LaPtPb2Si (lanthanum platinum lead silicide) (I4mm) by HISS => cell volume (Z = 2) 242.6 Å³
BFeO4Pb (Pnma) by r2SCAN+U, at 300 K with vibrations => volume of the unit cell 358.7 Å³, number of formula units Z 4
Mn-Au-Zn compound MnAu6Zn (C2/m) by r2SCAN meta-GGA => volume of the unit cell (Z = 4) 539.2 Å³
lithium copper pyrophosphate (C2/c) by r2SCAN+U => conventional cell volume (Z = 4) 585.6 Å³, volume per atom 12.20 Å³
BaMgGe (barium magnesium germanide) (P-6m2) by r2SCAN meta-GGA => cell volume (Z = 1) 93.66 Å³
Co-Cu-Ni compound Co2Cu5Ni (P2/m) by EAM (force field) => cell volume V 92.23 Å³, number of atoms in the cell 8
ordered Cd0.5Hg0.5Se (C2/c) by GGA-PBEsol => volume of the unit cell (16 atoms) 412.4 Å³
ordered W0.75Mo0.25 (Fm-3m) by GGA-PBEsol => volume of the conventional unit cell (16 atoms) 249.6 Å³
Y5Mo2O12 (yttrium molybdenum oxide) (C2) by r2SCAN+U => unit cell volume (38 atoms) 502.4 Å³
lutetium dodecaboride (Fm-3m) by GGA-PBEsol => cell volume (52 atoms) 407.6 Å³, volume per atom 7.839 Å³
Bi2S3Sb2Te3 (Cm) by MACE-MPA-0+D3(BJ) (machine-learned potential) => unit-cell volume 571.7 Å³, number of atoms in the cell 20
Ru-Pt compound Ru5Pt3 (P-6m2) by r2SCAN meta-GGA => conventional cell volume (Z = 1) 114.1 Å³
PtSe3TaTe (Cm) by rVV10 => conventional cell volume 292.5 Å³, number of formula units Z 2
SSeTeZn3 (Imm2) by r2SCAN+SOC => unit cell volume (Z = 2) 281.5 Å³
Sr-La-Au-In compound SrLaAuIn (F-43m) by r2SCAN meta-GGA => cell volume (16 atoms) 473.6 Å³, volume per atom 29.60 Å³
Hf3TaPb2B6 (hafnium tantalum lead boride) (P3m1) by r2SCAN meta-GGA => unit-cell volume 167.8 Å³, number of atoms in the cell 12, volume per atom 13.98 Å³
Ru7Ir (Cmm2) by r2SCAN meta-GGA => cell volume 217.1 Å³, number of formula units Z 2, volume per atom 13.57 Å³
Ta-Ni compound TaNi5 (C2/m) by PET-OMat-S (machine-learned potential) => unit cell volume (Z = 2) 141.7 Å³, volume per atom 11.81 Å³
C5Ge3Sn4 (P3m1) by r2SCAN meta-GGA => unit cell volume 196.7 Å³, number of formula units Z 1, volume per atom 16.39 Å³
Pt2Ag3 (I4/mmm) by SevenNet-0 (machine-learned potential) => volume of the unit cell (10 atoms) 168.5 Å³
Re2TcC (P-3m1) by GGA-PBE => volume of the unit cell 99.36 Å³, number of atoms in the cell 8, volume per atom 12.42 Å³
NiO5Si2 (Pbcn) by r2SCAN+U => cell volume 704.0 Å³, number of formula units Z 8
Sc2Ir2GeSi (Pmc21) by r2SCAN meta-GGA => volume of the conventional unit cell 195.5 Å³, number of formula units Z 2, volume per atom 16.29 Å³
rock-salt TiN (Fm-3m) by GGA-PBE => unit cell volume (8 atoms) 76.88 Å³
BaMo3As3 (barium molybdenum arsenide) (P63/m) by r2SCAN+rVV10 => unit cell volume (Z = 2) 314.7 Å³
O9TeW2 (P4/mmm) by PET-OMat-S (machine-learned potential) => cell volume V 170.8 Å³, number of formula units Z 1
Cs3AgAuI5 (cesium silver gold iodide) (Pnma) by r2SCAN+rVV10 => unit cell volume (Z = 4) 1748 Å³
CaPb2MoO6 (calcium lead molybdenum oxide) (C2/m) by r2SCAN meta-GGA => conventional cell volume 283.1 Å³, number of formula units Z 2
marcasite-type iron diphosphide by GGA-PBE => cell volume 76.89 Å³, number of atoms in the cell 6, volume per atom 12.82 Å³
CoF2I (C2/m) by r2SCAN+U+rVV10 => volume of the conventional unit cell 143.0 Å³, number of atoms in the cell 8, volume per atom 17.88 Å³
V-Pd compound V5Pd (P4/mmm) by PET-OMAD-S (machine-learned potential) => cell volume V 79.34 Å³, number of formula units Z 1
W-Mo-Cu-Co compound W3MoCu2Co10 (P4/mmm) by r2SCAN meta-GGA => cell volume 186.0 Å³, number of formula units Z 1